First-principles data

| Compound | Space group | Case | Theory | Remark | Formation energy [eV per atom] | measured |
|---|---|---|---|---|---|---|
| Be₃CdZn₃Te₇ | R3m, No. 160 | - | r2SCAN+D3(BJ)-ATM | - | -0.45 | - |
| LiTaNb₂N₄ | Pbcn, No. 60 | - | r2SCAN | - | -1.39 | - |
| CsLiO | P4/nmm | - | HSE06 | doubtful: it includes the strain energy of another functional's geometry | -1.38 | - |
| Cr₂B₃ | Cmcm, No. 63 | - | r2SCAN | - | -0.37 | - |
| Ir₃ZnGa₂ | P4/mmm, No. 123 | - | PET-OMat-S (machine-learned potential) | - | -0.36 | - |
| K₂Zn(H₂P₂O₇)₂·2H₂O | P1̄, No. 2 | - | r2SCAN | - | -1.87 | - |
| Ca2Sc2CBi2 | I4/mmm | - | r2SCAN | - | -0.98 | - |
| Y8AuGe3Te4 | R-3m | - | r2SCAN+rVV10 | - | -1.35 | - |
| Mo₀.₇₅Zr₀.₂₅S₂ | R3m, No. 160 | chemically disordered alloy | r2SCAN+rVV10 | - | -1.07 | - |
| Al₃O₅ | P1̄, No. 2 | - | r2SCAN | - | -3.06 | - |
| Ca₂InSn₅ | Pbam, No. 55 | - | r2SCAN | - | -0.37 | - |
| ordered Al₀.₅In₀.₃₇₅Ga₀.₁₂₅N | Cm, No. 8 | - | SevenNet-l3i5+D3(BJ) (machine-learned potential) | - | -0.75 | - |
| CsBaPuCl₆ | P3̄1c, No. 163 | - | r2SCAN+U | - | -2.54 | - |
| Ti₆NbAl₅ | P2/m, No. 10 | - | WC | doubtful: it includes the strain energy of another functional's geometry | -0.35 | - |
| La3In2Al | P-3m1 | - | r2SCAN+SOC | - | -0.55 | - |
| Fe₅Ni | P4/mmm, No. 123 | - | PBEsol | not the ground state | 0.07 | - |
| Os₂Si₃ | Pbcn, No. 60 | - | PBE+D3 | - | -0.51 | formation enthalpy -49.5 kcal/mol (298 K) |
| CuHg₂Si₂F₁₃ | P1̄, No. 2 | no spin | r2SCAN | - | -2.51 | - |
| RhGeTe₄ | P2/m, No. 10 | - | r2SCAN+rVV10 | - | -0.25 | - |
| AgTaF₆ | R3̄, No. 148 | - | r2SCAN+rVV10 | - | -2.96 | - |
| Y₂BiPuO₈ | Cmmm, No. 65 | - | r2SCAN+U | - | -2.82 | - |
| MgIrLi2 | P4/mmm | - | HSE06 | - | -0.11 | - |
| NaAcF₄ | P4/mmm, No. 123 | - | r2SCAN | - | -3.97 | - |
| Cs₂PbF₂Cl₂ | I4/mmm, No. 139 | - | MS-B86bl | doubtful: it includes the strain energy of another functional's geometry | -2.04 | - |
| CuTi7(CO3)16 | P-1 | - | r2SCAN | - | -1.83 | - |
| ordered MgPbP₁.₅As₀.₅ | C2, No. 5 | - | PBEsol+D3 | doubtful: it includes the strain energy of another functional's geometry | -0.12 | - |
| Be4Mo2CN4 | R3m | - | r2SCAN | - | -0.81 | - |
| Ti2VMoSi4 | Pmm2 | - | r2SCAN | - | -0.36 | - |
| MgCd₃Zn₈Te₁₂ | P1, No. 1 | - | HSEsol | - | -0.60 | - |
| Li₄Zr₃S₈ | R3̄m, No. 166 | - | r2SCAN | - | -1.71 | - |
| RhPtSb₆ | C2/m, No. 12 | - | r2SCAN+rVV10 | - | -0.36 | - |
| cubic inverse perovskite Sr₃GeO | - | - | r2SCAN+rVV10 | - | -1.62 | - |